Tb6As5 (C2/m, monoclinic) was studied in r2SCAN (remark: 4f moments left out), where its total spin moment equals 0.00 μB/formula unit.
HP3-SiS2 was studied in r²SCAN+rVV10, where its total spin moment equals 0.00 μB/formula unit.
Sn2CoCe6 (P-62m, hexagonal) was studied in optB88-vdW (remark: doubtful; another spin order may be lower), where its total spin moment equals 1.03 μB/formula unit.
Co2RhSi (Cmcm) was studied in r2SCAN, where its total spin moment equals 0.00 μB/formula unit.
Sc4SiTe3 (P63/mmc, hexagonal) was studied in r²SCAN+rVV10, where its total spin moment equals 0.00 μB/formula unit.
Within r2SCAN, cubic HfCaF6 is found to have a total spin moment of 0.00 μB/formula unit.
wurtzite-stannite ZnCu2SiSe4 was studied in HSE06, where its total spin moment equals 0.00 μB/formula unit.
Within revPBE, HgGdCsSe3 (Cmcm, orthorhombic) (remark: in its own antiferromagnetic order) is found to have a total spin moment of 0.00 μB/formula unit.
Al2Y6SiS14 (P3, trigonal) was studied in r2SCAN, where its total spin moment equals 0.00 μB/formula unit.
CuTeSeBr (P21/c, monoclinic) was studied in r²SCAN+rVV10, where its total spin moment equals 0.00 μB/formula unit.
Within r²SCAN+rVV10, Be11C4N2 (C2/m, monoclinic) is found to have a total spin moment of 0.00 μB/formula unit.
Within PBE, Ta3Cr2C (P4132) is found to have a total spin moment of 0.00 μB/formula unit.